{"compound": "CsRbAuSb", "space_group": "P21/m", "method": "r2SCAN+rVV10", "phonon free energy at 50 K [meV/atom]": 10, "phonon free energy at 100 K [meV/atom]": -2, "phonon free energy at 200 K [meV/atom]": -42, "phonon free energy at 298 K [meV/atom]": -95, "phonon free energy at 600 K [meV/atom]": -300, "phonon free energy at 1000 K [meV/atom]": -632}
{"compound": "Ag2CdSnTe4", "space_group": "I-42m", "method": "r2SCAN+rVV10", "phonon free energy at 50 K [meV/atom]": 16, "phonon free energy at 100 K [meV/atom]": 7, "phonon free energy at 200 K [meV/atom]": -26, "phonon free energy at 298 K [meV/atom]": -71, "phonon free energy at 600 K [meV/atom]": -252, "phonon free energy at 1000 K [meV/atom]": -553}
{"compound": "Ba4CaMn2MoO12", "space_group": "R3m", "method": "r2SCAN+U", "phonon free energy at 50 K [meV/atom]": 59, "phonon free energy at 100 K [meV/atom]": 56, "phonon free energy at 200 K [meV/atom]": 43, "phonon free energy at 298 K [meV/atom]": 22, "phonon free energy at 600 K [meV/atom]": -79, "phonon free energy at 1000 K [meV/atom]": -269}
{"compound": "CaZrV2O8", "space_group": "I-4m2", "method": "r²SCAN", "phonon free energy at 50 K [meV/atom]": 74, "phonon free energy at 100 K [meV/atom]": 73, "phonon free energy at 200 K [meV/atom]": 64, "phonon free energy at 298 K [meV/atom]": 49, "phonon free energy at 600 K [meV/atom]": -33, "phonon free energy at 1000 K [meV/atom]": -196}
{"compound": "monoclinic NaBC₆H₃F₅", "space_group": "P2₁, no. 4", "method": "r2SCAN+rVV10", "phonon free energy at 50 K [meV/atom]": 141, "phonon free energy at 100 K [meV/atom]": 139, "phonon free energy at 200 K [meV/atom]": 131, "phonon free energy at 298 K [meV/atom]": 118, "phonon free energy at 600 K [meV/atom]": 54, "phonon free energy at 1000 K [meV/atom]": -75}
{"compound": "Mg3MoN3", "space_group": "Cmcm", "method": "r²SCAN", "phonon free energy at 50 K [meV/atom]": 68, "phonon free energy at 100 K [meV/atom]": 67, "phonon free energy at 200 K [meV/atom]": 60, "phonon free energy at 298 K [meV/atom]": 45, "phonon free energy at 600 K [meV/atom]": -35, "phonon free energy at 1000 K [meV/atom]": -196}
{"compound": "orthorhombic ordered Mg₀.₅Zn₀.₅S", "space_group": "Pmc2₁, no. 26", "method": "r²SCAN", "phonon free energy at 50 K [meV/atom]": 42, "phonon free energy at 100 K [meV/atom]": 40, "phonon free energy at 200 K [meV/atom]": 25, "phonon free energy at 298 K [meV/atom]": 2, "phonon free energy at 600 K [meV/atom]": -112, "phonon free energy at 1000 K [meV/atom]": -322}
{"compound": "trigonal AgAlF₆Ni", "space_group": "P-31c, no. 163", "method": "r2SCAN+U", "phonon free energy at 50 K [meV/atom]": 56, "phonon free energy at 100 K [meV/atom]": 53, "phonon free energy at 200 K [meV/atom]": 41, "phonon free energy at 298 K [meV/atom]": 20, "phonon free energy at 600 K [meV/atom]": -80, "phonon free energy at 1000 K [meV/atom]": -271}
{"compound": "orthorhombic Cu₃O₅Sr₂", "space_group": "Cmmm, no. 65", "method": "r²SCAN", "phonon free energy at 50 K [meV/atom]": 52, "phonon free energy at 100 K [meV/atom]": 50, "phonon free energy at 200 K [meV/atom]": 39, "phonon free energy at 298 K [meV/atom]": 18, "phonon free energy at 600 K [meV/atom]": -83, "phonon free energy at 1000 K [meV/atom]": -274}
{"compound": "triclinic copper(II) tantalate", "space_group": "P-1, no. 2", "method": "r²SCAN", "phonon free energy at 50 K [meV/atom]": 70, "phonon free energy at 100 K [meV/atom]": 68, "phonon free energy at 200 K [meV/atom]": 59, "phonon free energy at 298 K [meV/atom]": 42, "phonon free energy at 600 K [meV/atom]": -45, "phonon free energy at 1000 K [meV/atom]": -215}
{"compound": "monoclinic CuC₄N₂H₄Cl₂", "space_group": "C2/m, no. 12", "method": "r2SCAN+rVV10", "phonon free energy at 50 K [meV/atom]": 174, "phonon free energy at 100 K [meV/atom]": 172, "phonon free energy at 200 K [meV/atom]": 165, "phonon free energy at 298 K [meV/atom]": 152, "phonon free energy at 600 K [meV/atom]": 91, "phonon free energy at 1000 K [meV/atom]": -31}
{"compound": "cubic AlF₆Mg", "space_group": "Fm-3m, no. 225", "method": "r²SCAN", "phonon free energy at 50 K [meV/atom]": 55, "phonon free energy at 100 K [meV/atom]": 53, "phonon free energy at 200 K [meV/atom]": 42, "phonon free energy at 298 K [meV/atom]": 22, "phonon free energy at 600 K [meV/atom]": -77, "phonon free energy at 1000 K [meV/atom]": -266}
{"compound": "Tl2TiCl6", "space_group": "Fm-3m", "method": "r2SCAN+rVV10", "phonon free energy at 50 K [meV/atom]": 24, "phonon free energy at 100 K [meV/atom]": 16, "phonon free energy at 200 K [meV/atom]": -13, "phonon free energy at 298 K [meV/atom]": -53, "phonon free energy at 600 K [meV/atom]": -218, "phonon free energy at 1000 K [meV/atom]": -497}
{"compound": "TiPt8", "space_group": "I4/mmm", "method": "r²SCAN", "phonon free energy at 50 K [meV/atom]": 24, "phonon free energy at 100 K [meV/atom]": 19, "phonon free energy at 200 K [meV/atom]": -4, "phonon free energy at 298 K [meV/atom]": -38, "phonon free energy at 600 K [meV/atom]": -187, "phonon free energy at 1000 K [meV/atom]": -445}
{"compound": "triclinic CuF₆Mo", "space_group": "P-1, no. 2", "method": "r2SCAN+U", "phonon free energy at 50 K [meV/atom]": 52, "phonon free energy at 100 K [meV/atom]": 50, "phonon free energy at 200 K [meV/atom]": 37, "phonon free energy at 298 K [meV/atom]": 16, "phonon free energy at 600 K [meV/atom]": -88, "phonon free energy at 1000 K [meV/atom]": -283}
{"compound": "tetragonal Ag₂MgSe₄Sn", "space_group": "I-42m, no. 121", "method": "r2SCAN+rVV10", "phonon free energy at 50 K [meV/atom]": 23, "phonon free energy at 100 K [meV/atom]": 16, "phonon free energy at 200 K [meV/atom]": -12, "phonon free energy at 298 K [meV/atom]": -51, "phonon free energy at 600 K [meV/atom]": -214, "phonon free energy at 1000 K [meV/atom]": -489}
{"compound": "hexagonal InLaPd", "space_group": "P-62m, no. 189", "method": "r²SCAN", "phonon free energy at 50 K [meV/atom]": 16, "phonon free energy at 100 K [meV/atom]": 9, "phonon free energy at 200 K [meV/atom]": -22, "phonon free energy at 298 K [meV/atom]": -64, "phonon free energy at 600 K [meV/atom]": -238, "phonon free energy at 1000 K [meV/atom]": -530}
{"compound": "Na2Al2Si3O10·2H2O", "space_group": "Fdd2", "method": "r²SCAN", "phonon free energy at 50 K [meV/atom]": 127, "phonon free energy at 100 K [meV/atom]": 126, "phonon free energy at 200 K [meV/atom]": 119, "phonon free energy at 298 K [meV/atom]": 106, "phonon free energy at 600 K [meV/atom]": 37, "phonon free energy at 1000 K [meV/atom]": -102}
{"compound": "triclinic GaNi₂S₂Se", "space_group": "P1, no. 1", "method": "r²SCAN", "phonon free energy at 50 K [meV/atom]": 38, "phonon free energy at 100 K [meV/atom]": 34, "phonon free energy at 200 K [meV/atom]": 17, "phonon free energy at 298 K [meV/atom]": -10, "phonon free energy at 600 K [meV/atom]": -134, "phonon free energy at 1000 K [meV/atom]": -357}
{"compound": "rhombohedral O₁₂Sb₅Y", "space_group": "R-3m, no. 166", "method": "r²SCAN", "phonon free energy at 50 K [meV/atom]": 68, "phonon free energy at 100 K [meV/atom]": 66, "phonon free energy at 200 K [meV/atom]": 56, "phonon free energy at 298 K [meV/atom]": 38, "phonon free energy at 600 K [meV/atom]": -51, "phonon free energy at 1000 K [meV/atom]": -224}
{"compound": "CaBi4Si3O13", "space_group": "P63", "method": "r²SCAN", "phonon free energy at 50 K [meV/atom]": 70, "phonon free energy at 100 K [meV/atom]": 68, "phonon free energy at 200 K [meV/atom]": 56, "phonon free energy at 298 K [meV/atom]": 36, "phonon free energy at 600 K [meV/atom]": -58, "phonon free energy at 1000 K [meV/atom]": -238}
{"compound": "pyrochlore In₂O₇Pt₂", "method": "r²SCAN", "phonon free energy at 50 K [meV/atom]": 72, "phonon free energy at 100 K [meV/atom]": 71, "phonon free energy at 200 K [meV/atom]": 62, "phonon free energy at 298 K [meV/atom]": 47, "phonon free energy at 600 K [meV/atom]": -34, "phonon free energy at 1000 K [meV/atom]": -196}
{"compound": "triclinic BaO₃V", "space_group": "P1, no. 1", "method": "r2SCAN+U", "phonon free energy at 50 K [meV/atom]": 59, "phonon free energy at 100 K [meV/atom]": 57, "phonon free energy at 200 K [meV/atom]": 46, "phonon free energy at 298 K [meV/atom]": 28, "phonon free energy at 600 K [meV/atom]": -67, "phonon free energy at 1000 K [meV/atom]": -249}
{"compound": "orthorhombic InNbO₈Te₂", "space_group": "Pca2₁, no. 29", "method": "r²SCAN", "phonon free energy at 50 K [meV/atom]": 65, "phonon free energy at 100 K [meV/atom]": 63, "phonon free energy at 200 K [meV/atom]": 52, "phonon free energy at 298 K [meV/atom]": 34, "phonon free energy at 600 K [meV/atom]": -58, "phonon free energy at 1000 K [meV/atom]": -236}